LuNOZn (space group P4/mmm) by hybrid DFT (HSE06) => conventional cell volume (4 atoms) 48.08 Å³
CdCuO3Zn (space group P4mm) by r2SCAN+rVV10 => unit cell volume (12 atoms) 150.8 Å³